C16H18CuO10 in P-1 | DFT-HSE06 | calculated band gap: 3.89 eV
orthorhombic Zr3TiSe8 in No. 65 | DFT-r2SCAN (remark: doubtful: the gap is so narrow that the bands may be crossed or inverted) | calculated minimum vertical band gap: 0.192 eV
arsenopyrite-type FeAsTe, at 300 K | DFT-r2SCAN | third- to second-order force ratio F3/F2 in percent at classical thermal displacements: 11 | percentage of the inverse lifetime of heat-carrying phonons due to four-phonon collisions: 2 | percentage of κ_lat carried by phonon coherences: 1
β-sodium disulphide, mobile electrons | HSE06 + SOC | Seebeck coefficient (1e+18 cm⁻³ doping, 600 K): -510 μV K⁻¹ | Seebeck coefficient (1e+19 cm⁻³ doping, 600 K): -314 μV K⁻¹ | Seebeck coefficient (1e+20 cm⁻³ doping, 600 K): -138 μV K⁻¹
ZnSnP2(110)/BeTe(110) heterojunction | r²SCAN+rVV10 (remark: not checked against measurements) | valence band discontinuity ΔEv (positive if higher in the film): -0.12 eV | conduction band discontinuity ΔEc (positive if higher in the film): -0.86 eV
tetragonal Cs2PaOI5 in No. 107 | r²SCAN+rVV10 shifted to the HSE06 gap | static refractive index n(0): 1.91 | ε∞: 3.63 | index of refraction at 589 nm: 1.97 | Δn(λ → ∞): 0.012 | optical anisotropy Δn (589 nm): 0.017 | V-number: 17
monoclinic LaYTl2S4 in No. 10 | DFT-PBEsol | compression modulus: 48 GPa
monoclinic Cs3NaU2Se6 in No. 12 | r²SCAN+rVV10 | DOS(EF): 0.18 per eV per atom
rhombohedral LaInTe2 in No. 166 | r²SCAN+rVV10 | stiffness coefficient c11: 52.3 GPa | stiffness coefficient c12: 14.1 GPa | stiffness coefficient c13: 23.1 GPa | stiffness coefficient c33: 49.5 GPa | stiffness coefficient c44: 27.0 GPa | stiffness coefficient c14: 12.1 GPa
tetragonal Pb3O4 (lead tetroxide) in No. 135, (110)-oriented surface | DFT-r2SCAN | surface energy σ: 0.28 J/m²
hexagonal Ni2TaSi(11-20) surface in No. 194, no spin | DFT-PBEsol | vacuum work function: 5.18 eV
cubic Nb4Zn2C in No. 227 | DFT-r2SCAN | rigidity modulus: 90.0 GPa | Young's modulus: 235 GPa | Poisson ratio (ν): 0.30 | volumetric mass density: 8.17 g/cm^3 | bulk modulus B: 198 GPa | universal anisotropy: 0.16